- MnCN$_2$ (manganese carbodiimide) (space group No. 194): rMS-RPBEl (remark: not the ground state) volume of the conventional unit cell (8 atoms) 96.08 Å³
- SnSc$_2$Te$_4$ (space group No. 119): GGA-PBEsol volume of the conventional unit cell (14 atoms) 419.7 Å³, volume per atom 29.98 Å³
- LaBi$_2$ (space group No. 64): PET-MAD-S 1.6 (machine-learned potential) volume of the conventional unit cell 794.9 Å³, number of formula units Z 8
- EuLiTeH (space group No. 129): SevenNet-0 (machine-learned potential) volume of the conventional unit cell (8 atoms) 163.7 Å³
- Pb2ZrO2Se2 (space group I4/mmm): mBEEF volume of the conventional unit cell (Z = 2) 290.0 Å³
- ZnInPSe (space group R3m): HSE volume of the conventional unit cell (hexagonal axes, 12 atoms) 294.7 Å³
- RuCu3 (space group C2/m): PET-OMat-S (machine-learned potential) volume of the conventional unit cell 99.93 Å³, number of formula units Z 2
- SrPbAl4Te8 (space group P422): GGA-PBE volume of the conventional unit cell (Z = 1) 469.2 Å³
- K2C2O4 (space group Pbam): r2SCAN+rVV10 volume of the conventional unit cell (Z = 2) 221.0 Å³, volume per atom 13.81 Å³
- Mo₂SSeTe₂ (space group P3m1, #156): r2SCAN+D3(BJ) volume of the conventional unit cell 132.2 Å³, number of formula units Z 1
- RuPd$_2$Co$_3$Si$_3$ (space group No. 38): r²SCAN volume of the conventional unit cell (18 atoms) 223.8 Å³
- Sr$_2$BaNbO$_6$ (space group No. 12): GGA-PBEsol volume of the conventional unit cell 323.4 Å³, number of formula units Z 2, volume per atom 16.17 Å³
- Rb$_2$SnMg$_2$Te$_4$ (space group No. 12): HSEsol volume of the conventional unit cell (Z = 2) 633.3 Å³
- WCoAl (space group No. 151): EAM (force field) volume of the conventional unit cell 135.8 Å³, number of atoms in the cell 9
- CuTi$_2$As$_3$ (space group No. 115): OFR2 volume of the conventional unit cell 95.18 Å³, number of formula units Z 1
- La$_2$YLuO$_6$ (space group No. 14): MACE-MPA-0 (machine-learned potential) volume of the conventional unit cell 301.3 Å³, number of atoms in the cell 20
- Ga$_3$PSb$_2$ (space group No. 44): r2SCAN+D3(BJ) volume of the conventional unit cell (12 atoms) 303.7 Å³
- GaZn (space group No. 123): PET-MAD-S 1.6 (machine-learned potential) volume of the conventional unit cell 33.25 Å³, number of atoms in the cell 2
- ScNbRu$_2$ (space group No. 225): r2SCAN+rVV10 volume of the conventional unit cell 252.3 Å³, number of atoms in the cell 16
- CaSc$_7$In$_8$Te$_{16}$ (space group No. 12): r²SCAN volume of the conventional unit cell 1980 Å³, number of atoms in the cell 64
- YInTi$_2$O$_7$ (space group No. 74): HSE volume of the conventional unit cell (44 atoms) 499.5 Å³
- K$_2$CuTaS$_4$ (space group No. 70): r²SCAN volume of the conventional unit cell 1702 Å³, number of atoms in the cell 64, volume per atom 26.60 Å³
- TiFeIrIn (space group No. 216): SCAN volume of the conventional unit cell (Z = 4) 232.3 Å³
- Ni$_3$B (trinickel boride) (space group No. 62): r²SCAN volume of the conventional unit cell (Z = 4) 146.4 Å³
- Tl$_2$ZnF$_4$ (space group No. 139): r²SCAN volume of the conventional unit cell 234.6 Å³, number of atoms in the cell 14, volume per atom 16.76 Å³
- MgZnO2 (space group Pmmn): GGA-PBEsol volume of the conventional unit cell 76.37 Å³, number of formula units Z 2, volume per atom 9.547 Å³
- D019 Ti$_3$Sn (space group No. 194): SevenNet-0 (machine-learned potential) volume of the conventional unit cell 144.3 Å³, number of formula units Z 2
- CoNi3H (space group Pm-3m): r²SCAN volume of the conventional unit cell (5 atoms) 44.90 Å³, volume per atom 8.980 Å³
- fcc neptunium dihydride: r²SCAN (remark: not the ground state) volume of the conventional unit cell 144.9 Å³, number of atoms in the cell 12
- spinel lithium molybdate: GGA-PBEsol volume of the conventional unit cell (56 atoms) 591.7 Å³, volume per atom 10.57 Å³
- Ca$_2$CoNpO$_6$ (space group No. 14): r2SCAN+U volume of the conventional unit cell 253.2 Å³, number of formula units Z 2
- Ag (silver) (space group No. 225): GGA-PBE volume of the conventional unit cell (4 atoms) 71.44 Å³, volume per atom 17.86 Å³